compound & space group & case & theory & remark & result \\
\hline
VMg₄O₅ & I4/m, No. 87 & at T = 300 K & r2SCAN+U & - & 50% thermal conductivity accumulation frequency 134 cm⁻¹; 90% thermal conductivity accumulation frequency 322 cm⁻¹ \\
amorphous Al₀.₅N₀.₅ & - & Alᵢ center & HSE & this method missed its lab check in oxides; a learned potential made the glass & standard deviation of the vertical +2 → +3 trap level above the valence band edge, taken over sites 0.90 eV \\
CuInSeS & I212121 & holes & r2SCAN + SOC & The undoped crystal's own electrons and holes change the coefficient by 10 μV/K or more up to 10¹⁸ per cm³ at 300 K, up to 10¹⁹ at 600 K and up to 10²⁰ at 900 K, and the second set's often at heavier doping and lower temperature too. Those values, of which some even have their sign reversed, hang on the gap, and on giving electrons and holes the same relaxation time. r2SCAN usually makes a gap too narrow. HSE06 gives these bands a gap of 0.97 eV & Seebeck coefficient at 600 K and a carrier concentration of 1e+18 cm⁻³ -104 uV/K; Seebeck coefficient at 600 K and a carrier concentration of 1e+19 cm⁻³ 236 uV/K; Seebeck coefficient at 600 K and a carrier concentration of 1e+20 cm⁻³ 298 uV/K; Seebeck coefficient at 600 K and a carrier concentration of 1e+21 cm⁻³ 131 uV/K \\
CuPt₃Y₄ & Pm, No. 6 & - & r²SCAN & - & volume per atom 22.0 Å³/atom \\
CrSc₂Tl₃S₆ & C2/m, No. 12 & - & r²SCAN & - & mean Cr spin magnetic moment including the spin polarization it induces 3 μ_B \\
AgPtPd₂Ba₆ & R3, No. 146 & - & r²SCAN & - & electron occupation of the 5p subshell per barium atom 6.0; EF-referenced center of mass of the occupied Ba 5p partial DOS -14.18 eV; electron occupation of the 4d subshell per palladium atom 9.7; EF-referenced center of mass of the occupied Pd 4d partial DOS -2.67 eV; electron occupation of the 5d subshell per platinum atom 9.5; EF-referenced center of mass of the occupied Pt 5d partial DOS -2.95 eV \\
Bi₂HgAc & P4/nmm, No. 129 & - & r2SCAN+rVV10 & - & calculated density 11.34 g/cm^3; ΔE vs. competing phases 12 meV per atom; energy of cohesion 3.05 eV atom⁻¹; D(EF) 0.55 per eV per atom \\
Fd-3m C(100) on I222 Ag2BaSnS4(001) & - & - & r2SCAN+rVV10 with HSE06 band edges & - & band offset VBM(film) − VBM(substrate) -0.85 eV; band offset CBM(film) − CBM(substrate) 3.14 eV \\